## HgInAlTe4 (I-4), interstitial H
r²SCAN, against HSE06's band edges results
donor depth below Ec: 0.58 eV
acceptor CTL w.r.t. VBM: 1.16 eV
deepest defect transition level, from the nearer of the VBM and CBM: 0.58 eV
H⁺ interstitial formation energy at the valence band edge: 0.65 eV

## monoclinic Bi5TeY6 (C2/m)
r²SCAN+rVV10 results
mean Bader atomic volume of yttrium: 17.4 Å^3
mean Bader atomic volume of bismuth: 44.5 Å^3
mean Bader atomic volume of tellurium: 42.5 Å^3

## Pt3Ga/AlGaAs2(001) stack
r²SCAN with HSE06 band edges results
remark: this method failed its lab check
n-type SBH: 0.94 eV
p-type SBH: 0.80 eV

## YNiF6 (P-1)
r²SCAN+U results
elastic stiffness constant C45: -11.1 GPa
elastic stiffness constant C46: 23.3 GPa
elastic stiffness constant C56: -19.4 GPa

## Hf4SiC2As (P-6m2)
DFT (r2SCAN) results
hyperbolic spectral bandwidth Δ(ħω): 0.00 eV
average imaginary part of the interband relative permittivity (800–2500 nm): 28

## cubic LiBaH3 (lithium barium hydride) (Pm-3m)
DFT (r2SCAN) results
max. phonon frequency: 1085 cm⁻¹
maximum ωLO(Γ): 993 cm⁻¹
phonon band centre: 557 cm⁻¹
Debye temperature ΘD based on the mean phonon frequency ⟨ω⟩: 1068 K
largest gap in the phonon spectrum: 155 cm⁻¹
zero-point energy correction: 103.6 meV/atom

## triclinic C20H36Cl2CuN12O8 (P-1)
r²SCAN+rVV10 shifted to the HSE06 gap results
refractive index at 589 nm in a direction 8° from the a axis: 1.56
refractive index at 589 nm in a direction 31° from the b axis: 1.71
index of refraction at 589 nm for light polarized 23° from the c-axis: 1.79

## cubic As4Se8Si (F-43m)
the RPA on formation and cohesion (on r²SCAN's orbitals) results
atomisation energy per atom within the random phase approximation (RPA): 2.83 eV/atom
RPA-calculated E_form: -0.16 eV/atom

## HfNbCAs (P-6m2)
DFT (r2SCAN) results
real part ε1 of the complex permittivity for 633 nm light: -0.85
imaginary part of the dielectric function at 633 nm: 20

## monoclinic Cu4F8K (C2/m)
r²SCAN+U results
PDOS(EF) of copper 3d orbitals per eV per atom of Cu: 2.63
PDOS(EF) of fluorine 2p orbitals per eV per atom of F: 0.26

## Y3Mg3Rh2Al (P-62m)
DFT (r2SCAN) results
shortest Mg–Al bond length: 2.78 Å
shortest Mg–Rh bond length: 2.79 Å
shortest Y–Rh bond length: 3.02 Å

## orthorhombic Co5Fe2Si (Pbam)
DFT (PBEsol) results
magnetic moment: 1.3 Bohr magnetons per atom

## cubic CoFe (Fd-3m), at 300 K
DFT (r2SCAN) results
50% thermal conductivity accumulation frequency: 184 cm⁻¹
90% thermal conductivity accumulation frequency: 241 cm⁻¹

## cubic C (carbon) (Fd-3m), (110)-oriented surface, top layer a half layer of C, then C
DFT (r2SCAN) results
vacuum work function: 4.8 eV
experiment: C (diamond, Fd-3m): work function 4.8 eV (photoelectric)

## monoclinic FePd13 (C2/m)
DFT (r2SCAN) results
3d orbital population per Fe atom (occupied states): 6.3
barycentre of the filled part of the Fe 3d band referenced to the Fermi energy: -4.08 eV
4d orbital population per Pd atom (occupied states): 9.3
barycentre of the filled part of the Pd 4d band referenced to the Fermi energy: -2.53 eV

## rock-salt MgO(100)/trigonal Hf2N2S(0001) junction
r²SCAN+rVV10 with HSE06 band edges results
valence band discontinuity ΔEv (positive if higher in the film): -2.19 eV
conduction band discontinuity ΔEc (positive if higher in the film): 2.75 eV

## triclinic ZnS2O7 (zinc disulfate) (P-1), hole carriers
r²SCAN+SOC results
remark: The holes are so heavy that they may hop rather than move in bands, which the calculation assumes
thermoelectric power (TEP) at 900 K with doping of 1e+18 per cubic centimetre: 808 μV/K
thermoelectric power (TEP) at 900 K with doping of 1e+19 per cubic centimetre: 610 μV/K
thermoelectric power (TEP) at 900 K with doping of 1e+20 per cubic centimetre: 412 μV/K
thermoelectric power (TEP) at 900 K with doping of 1e+21 per cubic centimetre: 212 μV/K

## tetragonal Ag9Mg2Sn (P4/mmm)
DFT (r2SCAN) results
mean atoms-in-molecules (AIM) charge on Mg: 1.57 e
mean atoms-in-molecules (AIM) charge on Ag: -0.37 e
mean atoms-in-molecules (AIM) charge on Sn: 0.23 e

## tetragonal BCaCo2Si (I4mm)
DFT (r2SCAN) results
cell volume per atom: 14 Å³ per atom

## monoclinic BaIn3Sn2 (C2/m)
DFT (r2SCAN) results
bulk modulus B0: 36 GPa

## monoclinic Hf2PdZr2 (C2/m)
DFT (r2SCAN) results
resistivity–mean free path product along the worst axis: 17.0 ×10⁻¹⁶ Ω m²

## monoclinic CsF4V (P2/c)
r²SCAN+U results
remark: without LO-TO splitting
ω_max(Γ): 603 cm⁻¹

## orthorhombic BGaIr2Y (Cmcm)
DFT (r2SCAN) results
boron electric field gradient (Vzz): -2.28 ×10²¹ V/m²
asymmetry parameter of the electric field gradient at B: 0.11
magnitude of CQ(B): 2.24 MHz
highest B NQR frequency: 1.12 MHz

## monoclinic Nb2PtS6 (C2/m)
r²SCAN+rVV10 results
colour parameter L*: 65
a* value: -1
colour coordinate b*: 0.00
CIELAB chroma: 1